Calculated properties

formula & space group & observed & theory & result \\
\hline
CsK2BP2 & C2/c & - & r2SCAN+rVV10 & energy above the hull (EAH) 10 meV per atom; cohesive energy (E$_{coh}$) 3.22 eV per atom; density ρ 2.52 g/cm^3 \\
HKNO$_2$P & R$\bar{3}$ & - & DFT (r2SCAN) & energy above the hull (EAH) 0.0 meV per atom; cohesive energy (E$_{coh}$) 4.53 eV per atom; density ρ 2.49 g/cm^3 \\
C$_{12}$H$_{14}$Br$_2$N$_2$PdS & P$\bar{1}$ & - & r2SCAN+rVV10 & energy above the hull (EAH) 229 meV per atom; cohesive energy (E$_{coh}$) 4.63 eV per atom; density ρ 2.32 g/cm^3 \\
BaIrO$_5$Rb$_2$ & Immm & - & DFT (r2SCAN) & energy above the hull (EAH) 4 meV per atom; cohesive energy (E$_{coh}$) 4.42 eV per atom; density ρ 6.30 g/cm^3; SOC-corrected formation energy -1.671 eV per atom \\
As$_2$MgRa$_2$ & Ibam & - & r2SCAN+rVV10 & energy above the hull (EAH) 0.0 meV per atom; cohesive energy (E$_{coh}$) 3.42 eV per atom; density ρ 6.15 g/cm^3; SOC-corrected formation energy -1.166 eV per atom \\
CrF$_6$Li$_2$Mn & P1 & - & r2SCAN+U & energy above the hull (EAH) 54 meV per atom; density ρ 3.45 g/cm^3 \\
Cs$_2$USCl$_5$ & I4mm, No. 107 & - & r2SCAN+U & energy above the hull (EAH) 61 meV per atom; density ρ 3.89 g/cm^3 \\
LiPa$_2$RbS$_5$ & I4/mcm & - & DFT (r2SCAN) & energy above the hull (EAH) 0.0 meV per atom; cohesive energy (E$_{coh}$) 5.16 eV per atom; density ρ 5.72 g/cm^3; SOC-corrected formation energy -1.848 eV per atom \\
Ag3ZnCl6 & Cmc21 & - & DFT (r2SCAN) & energy above the hull (EAH) 40 meV per atom; cohesive energy (E$_{coh}$) 2.60 eV per atom; density ρ 4.26 g/cm^3 \\
NiO$_2$Se & P1 & - & r2SCAN+U & energy above the hull (EAH) 320 meV per atom; density ρ 4.88 g/cm^3 \\
Cl$_6$Mg$_2$V & C2/m & - & r2SCAN+U+rVV10 & energy above the hull (EAH) 0.0 meV per atom; density ρ 2.62 g/cm^3 \\
C$_{18}$H$_{20}$N$_2$O$_{14}$S$_2$ & P$\bar{1}$ & - & r2SCAN+rVV10 & energy above the hull (EAH) 184 meV per atom; cohesive energy (E$_{coh}$) 4.86 eV per atom; density ρ 1.73 g/cm^3 \\
YAgZnF6 & P-31c & - & DFT (r2SCAN) & energy above the hull (EAH) 118 meV per atom; cohesive energy (E$_{coh}$) 4.53 eV per atom; density ρ 4.63 g/cm^3 \\
PuTaO4 & P2/c & - & DFT (r2SCAN) & energy above the hull (EAH) 5 meV per atom; cohesive energy (E$_{coh}$) 7.12 eV per atom; density ρ 10.29 g/cm^3; SOC-corrected formation energy -3.343 eV per atom \\
NaRuMo2O8 & C2/m & - & r2SCAN+U & energy above the hull (EAH) 59 meV per atom; density ρ 4.21 g/cm^3 \\
orthorhombic Br$_2$Ca & - & cohesive energy 257.3 kcal/mol, density 3.3 g/cm³ (298 K) & r2SCAN+rVV10 & energy above the hull (EAH) 6 meV per atom; cohesive energy (E$_{coh}$) 4.02 eV per atom; density ρ 3.45 g/cm^3 \\